In5Bi3 (I4/mcm)
functional: r²SCAN+rVV10
mean on-site interatomic force constant (IFC) for In: 33 N/m
mean on-site interatomic force constant (IFC) for Bi: 41 N/m

DyTiO3Cl (C2/m)
functional: DFT-r2SCAN
mean on-site interatomic force constant (IFC) for Dy: 228 N/m
mean on-site interatomic force constant (IFC) for Ti: 352 N/m
mean on-site interatomic force constant (IFC) for O: 218 N/m
mean on-site interatomic force constant (IFC) for Cl: 67 N/m

MgAlON (Pca2_1)
functional: DFT-r2SCAN
mean on-site interatomic force constant (IFC) for Mg: 204 N/m
mean on-site interatomic force constant (IFC) for Al: 365 N/m
mean on-site interatomic force constant (IFC) for O: 222 N/m
mean on-site interatomic force constant (IFC) for N: 337 N/m

Li2MnF6 (P-3m1)
functional: r²SCAN+U
mean on-site interatomic force constant (IFC) for Li: 52 N/m
mean on-site interatomic force constant (IFC) for Mn: 656 N/m
mean on-site interatomic force constant (IFC) for F: 152 N/m

LiGdCl4 (I4_1/a)
functional: DFT-r2SCAN
mean on-site interatomic force constant (IFC) for Li: 38 N/m
mean on-site interatomic force constant (IFC) for Gd: 125 N/m
mean on-site interatomic force constant (IFC) for Cl: 67 N/m

Sr2Al2SiO7 (P2_1)
functional: DFT-r2SCAN
mean on-site interatomic force constant (IFC) for Sr: 121 N/m
mean on-site interatomic force constant (IFC) for Al: 460 N/m
mean on-site interatomic force constant (IFC) for Si: 750 N/m
mean on-site interatomic force constant (IFC) for O: 285 N/m

Ni7Si (Fm-3m)
functional: DFT-r2SCAN
mean on-site interatomic force constant (IFC) for Ni: 172 N/m
mean on-site interatomic force constant (IFC) for Si: 123 N/m

VTe2 (C2/m)
functional: r²SCAN+rVV10
mean on-site interatomic force constant (IFC) for V: 104 N/m
mean on-site interatomic force constant (IFC) for Te: 105 N/m

francisite-type YCu3O2(SeO3)2Cl
functional: DFT-r2SCAN
mean on-site interatomic force constant (IFC) for Y: 172 N/m
mean on-site interatomic force constant (IFC) for Cu: 212 N/m
mean on-site interatomic force constant (IFC) for Se: 532 N/m
mean on-site interatomic force constant (IFC) for Cl: 20 N/m
mean on-site interatomic force constant (IFC) for O: 235 N/m

HgCd3Te4 (P-4m2)
functional: r²SCAN+rVV10
mean on-site interatomic force constant (IFC) for Hg: 62 N/m
mean on-site interatomic force constant (IFC) for Cd: 76 N/m
mean on-site interatomic force constant (IFC) for Te: 105 N/m

SrGaH5 (Pnma)
functional: DFT-r2SCAN
mean on-site interatomic force constant (IFC) for Sr: 77 N/m
mean on-site interatomic force constant (IFC) for Ga: 277 N/m
mean on-site interatomic force constant (IFC) for H: 77 N/m

In3AlSb4 (I-42m)
functional: r²SCAN+rVV10
mean on-site interatomic force constant (IFC) for In: 113 N/m
mean on-site interatomic force constant (IFC) for Al: 125 N/m
mean on-site interatomic force constant (IFC) for Sb: 135 N/m

CaCr2Se4 (P2/m)
functional: DFT-r2SCAN
mean on-site interatomic force constant (IFC) for Ca: 72 N/m
mean on-site interatomic force constant (IFC) for Cr: 158 N/m
mean on-site interatomic force constant (IFC) for Se: 115 N/m

C11b FeAl2
functional: DFT-r2SCAN
mean on-site interatomic force constant (IFC) for Fe: 216 N/m
mean on-site interatomic force constant (IFC) for Al: 171 N/m

FeGa3 (P4_2/mnm)
functional: DFT-r2SCAN
mean on-site interatomic force constant (IFC) for Fe: 261 N/m
mean on-site interatomic force constant (IFC) for Ga: 124 N/m

Li2ZnGeO4 (Pc)
functional: DFT-r2SCAN
mean on-site interatomic force constant (IFC) for Li: 77 N/m
mean on-site interatomic force constant (IFC) for Zn: 190 N/m
mean on-site interatomic force constant (IFC) for Ge: 592 N/m
mean on-site interatomic force constant (IFC) for O: 246 N/m